First-principles data

V6Cr5Ni in Immm was studied in r2SCAN meta-GGA, where its theoretical density equals 6.87 g/cm^3.
Within r2SCAN+rVV10, amorphous Ge18Sb17Se65 (remark: a learned potential made the glass) is found to have a mass per unit volume of 4.61 g/cm^3.
amorphous Si-La-B-O (cation ratio Si:La:B = 54:40:6) was studied in r2SCAN+rVV10 (remark: a learned potential made the glass), where its mass per unit volume equals 4.25 g/cm^3.
Within r2SCAN+rVV10, amorphous IZO (Zn:In = 72:28) (remark: a learned potential made the glass) is found to have a density (d) of 6.027 g/cm^3, a Young's modulus of elasticity of 99.724 GPa, a mean coordination of the cations of 4.514, an average nearest-neighbor bond length of 2.041 Å and a formation energy per atom of -1.607 eV atom⁻¹.
Within r2SCAN+rVV10, amorphous Al53Y24Hf23 oxide (remark: a learned potential made the glass) is found to have a mass per unit volume of 5.39 g/cm^3.
Within r2SCAN+U, Sr3Mo2O7 in Immm, no. 71 is found to have a theoretical density of 5.72 g/cm^3.
molybdenum monoxide in P-1, no. 2 (no spin) was studied in r2SCAN meta-GGA, where its theoretical density equals 7.75 g/cm^3, its cohesive energy per atom equals 5.72 eV atom⁻¹ and its total DOS at the Fermi energy equals 0.297 per eV per atom.
Within DFT (PBEsol), Fe2CoNi2Ir7 in Cmmm, no. 65 (1 + 1 superlattice) is found to have a theoretical density of 17.80 g/cm^3, an average distance from each atom to its closest neighbor of 2.548 Å, an a of 5.267 Å, a b-axis length of 15.61 Å, a length of lattice vector c of 3.707 Å and an average distance between Fe and its 12 nearest neighbours of 2.599 Å.
Within r2SCAN meta-GGA, BaGa(BO3)F2 in P6_3/m, no. 176 is found to have a theoretical density of 5.07 g/cm^3, a decomposition energy ΔEd (compound minus competing phases) of -21 meV per atom and a cohesive energy per atom of 5.69 eV atom⁻¹.
ScPdNS in P4/mmm, no. 123 was studied in r2SCAN meta-GGA, where its theoretical density equals 5.774 g/cm^3, its average distance from each atom to its closest neighbor equals 2.361 Å, its a equals 3.339 Å, its length of lattice vector c equals 5.092 Å and its Pd-site bond length averaged over the 6 nearest neighbours equals 2.423 Å.
amorphous Si25.2Ca15.5O46.3N13.1 was studied in r2SCAN+rVV10 (remark: a learned potential made the glass), where its mass per unit volume equals 2.76 g/cm^3.
Within r2SCAN meta-GGA, ScNbN2 in P6_3/mmc, no. 194 is found to have a theoretical density of 6.38 g/cm^3, a decomposition energy ΔEd (compound minus competing phases) of -107 meV per atom and a cohesive energy per atom of 6.87 eV atom⁻¹.
Within r2SCAN meta-GGA, amorphous nickel-tungsten-nitrogen (52 at.% Ni, 36 at.% W and 12 at.% N) (remark: a learned potential made the glass) is found to have a mass per unit volume of 13.3 g/cm^3.
Ba2Zn3Si in Cm, no. 8 was studied in r2SCAN meta-GGA, where its theoretical density equals 5.31 g/cm^3, its decomposition energy ΔEd (compound minus competing phases) equals 52 meV per atom, its cohesive energy per atom equals 2.50 eV atom⁻¹ and its total DOS at the Fermi energy equals 0.50 per eV per atom.
In2Al3Sb5 in C2, no. 5 was studied in r2SCAN+rVV10, where its theoretical density equals 4.90 g/cm^3, its decomposition energy ΔEd (compound minus competing phases) equals 1 meV per atom and its cohesive energy per atom equals 3.27 eV atom⁻¹.
LiAlMo4O8 in Pmc2_1, no. 26 was studied in r2SCAN+U, where its theoretical density equals 5.57 g/cm^3 and its decomposition energy ΔEd (compound minus competing phases) equals 46 meV per atom.
Within r2SCAN meta-GGA, Sn3GeC10 in R3m, no. 160 is found to have a theoretical density of 5.807 g/cm^3, an average distance from each atom to its closest neighbor of 1.697 Å, an a of 3.162 Å, a length of lattice vector c of 54.38 Å and a C-site bond length averaged over the 4 nearest neighbours of 1.870 Å.
magnesium metaborate in P-42m, no. 111 was studied in r2SCAN meta-GGA, where its theoretical density equals 3.15 g/cm^3 and its cohesive energy per atom equals 6.16 eV atom⁻¹.
Within r2SCAN meta-GGA, α-gallium phosphate is found to have a theoretical density of 3.55 g/cm^3, a decomposition energy ΔEd (compound minus competing phases) of -60 meV per atom and a cohesive energy per atom of 5.24 eV atom⁻¹. Experimentally, it has a density of 3.57 g/cm³ (α-quartz homeotype, single crystal, 298 K).
Within r2SCAN+rVV10, amorphous germanium-tellurium-selenium-sulfur (37 at.% Ge, 30 at.% Te, 14 at.% Se and 19 at.% S) (remark: a learned potential made the glass) is found to have a density (d) of 4.480 g/cm^3, a Young's modulus of elasticity of 20.881 GPa, a ⟨CN⟩ of 2.730, an average nearest-neighbor bond length of 2.473 Å and a formation energy per atom of -0.096 eV atom⁻¹.
Ti3Zn2Al2 in Immm was studied in r2SCAN meta-GGA, where its theoretical density equals 4.93 g/cm^3.
LaCoO3 in Pnma was studied in r2SCAN+U, where its theoretical density equals 6.85 g/cm^3. When LaCoO3 (R-3c) is measured, the density is 7280 kg/m³ (298 K, from lattice constants).
Within r2SCAN meta-GGA, AcCuIn4 in Cmcm, no. 63 is found to have a theoretical density of 8.33 g/cm^3, a decomposition energy ΔEd (compound minus competing phases) of 14 meV per atom, a cohesive energy per atom of 3.23 eV atom⁻¹ and a total DOS at the Fermi energy of 0.33 per eV per atom.
Within HSE06 hybrid DFT, Be4SO3 in Amm2, no. 38 is found to have a theoretical density of 2.731 g/cm^3, an average distance from each atom to its closest neighbor of 1.685 Å, an a of 2.887 Å, a b-axis length of 6.672 Å, a length of lattice vector c of 7.329 Å and an average distance between O and its 4 nearest neighbours of 1.703 Å.
Within r2SCAN+rVV10, MnFePo2 in Pccm is found to have a theoretical density of 7.72 g/cm^3, a decomposition energy ΔEd (compound minus competing phases) of 116 meV per atom and a cohesive energy per atom of 3.38 eV atom⁻¹.
W2Fe7Ga3 in Immm was studied in r2SCAN meta-GGA, where its theoretical density equals 10.55 g/cm^3, its decomposition energy ΔEd (compound minus competing phases) equals 129 meV per atom, its cohesive energy per atom equals 4.73 eV atom⁻¹ and its total DOS at the Fermi energy equals 0.54 per eV per atom.
arsenic in I-43m, no. 217 was studied in r2SCAN+rVV10, where its theoretical density equals 3.94 g/cm^3, its decomposition energy ΔEd (compound minus competing phases) equals 205 meV per atom and its cohesive energy per atom equals 2.86 eV atom⁻¹. Measurements on As (R-3m) find a cohesive energy of 285.3 kJ/mol, or 2.957 eV per atom (0 K). Measurements on As (gray arsenic (α), R-3m) find a density of 5.73 g/cm³.
Within r2SCANh, Ag15CuTaP15N32 in I-4, no. 82 is found to have a theoretical density of 6.48 g/cm^3 and a decomposition energy ΔEd (compound minus competing phases) of 116 meV per atom.
Within r2SCAN+rVV10, amorphous Zn-Ga-Al-O (cation ratio Zn:Ga:Al = 40:36:24) (remark: a learned potential made the glass) is found to have a density (d) of 4.808 g/cm^3, a Young's modulus of elasticity of 111.756 GPa, a mean coordination of the cations of 4.377, an average nearest-neighbor bond length of 1.902 Å and a formation energy per atom of -2.157 eV atom⁻¹.
Within r2SCAN meta-GGA, LaAl in P6_3/mmc, no. 194 is found to have a theoretical density of 5.172 g/cm^3, an average distance from each atom to its closest neighbor of 2.970 Å, an a of 4.666 Å, a length of lattice vector c of 11.30 Å and a La-site bond length averaged over the 6 nearest neighbours of 3.246 Å. As measured, LaAl (Cmcm) has a density of 5.145 g/cm³ (X-ray density).
Within r2SCAN meta-GGA, zircon-type scandium arsenate is found to have a theoretical density of 4.41 g/cm^3, a decomposition energy ΔEd (compound minus competing phases) of -117 meV per atom and a cohesive energy per atom of 5.51 eV atom⁻¹.
Within HSE06 hybrid DFT, Ag2ZnGeS3Se in Cm is found to have a theoretical density of 4.870 g/cm^3, an average distance from each atom to its closest neighbor of 2.349 Å, an a of 7.746 Å, a b-axis length of 7.621 Å, a length of lattice vector c of 7.225 Å and an angle β between the conventional lattice vectors a and c of 122.3 °.